{"formula": "ErCo(CN)6·4H2O", "sg": "Cmcm", "xc": "r2SCAN+rVV10 shifted to the HSE06 gap", "remark": "4f levels left out", "optical absorption edge at 1 μm⁻¹ (direct transitions only) [eV]": 6.96, "theoretical onset–gap separation (E_onset − E_gap) [eV]": 0.19, "optical absorption edge at 10 μm⁻¹ (direct transitions only) [eV]": 7.65, "direct-transition absorption coefficient α(589 nm) [per μm]": 0.00, "maximum theoretical PV efficiency for a 0.5-micrometer-thick absorber (direct absorption only) [%]": 0.0}
{"formula": "K2CdBr4", "sg": "P21", "xc": "r2SCAN+rVV10 shifted to the HSE06 gap", "optical absorption edge at 1 μm⁻¹ (direct transitions only) [eV]": 4.54, "theoretical onset–gap separation (E_onset − E_gap) [eV]": 0.05, "optical absorption edge at 10 μm⁻¹ (direct transitions only) [eV]": 5.10, "direct-transition absorption coefficient α(589 nm) [per μm]": 0.00, "maximum theoretical PV efficiency for a 0.5-micrometer-thick absorber (direct absorption only) [%]": 0.0}
{"formula": "Mg3Mn2Si4O14", "sg": "C2/c", "xc": "r2SCAN+U shifted to the HSE06 gap", "optical absorption edge at 1 μm⁻¹ (direct transitions only) [eV]": 4.09, "theoretical onset–gap separation (E_onset − E_gap) [eV]": 0.15, "optical absorption edge at 10 μm⁻¹ (direct transitions only) [eV]": 5.13, "direct-transition absorption coefficient α(589 nm) [per μm]": 0.00, "maximum theoretical PV efficiency for a 0.5-micrometer-thick absorber (direct absorption only) [%]": 0.0}
{"formula": "triclinic C6H7NO5", "sg": "P-1", "xc": "r2SCAN+rVV10 shifted to the HSE06 gap", "optical absorption edge at 1 μm⁻¹ (direct transitions only) [eV]": 4.29, "theoretical onset–gap separation (E_onset − E_gap) [eV]": 0.07, "optical absorption edge at 10 μm⁻¹ (direct transitions only) [eV]": 4.37, "direct-transition absorption coefficient α(589 nm) [per μm]": 0.00, "maximum theoretical PV efficiency for a 0.5-micrometer-thick absorber (direct absorption only) [%]": 0.0}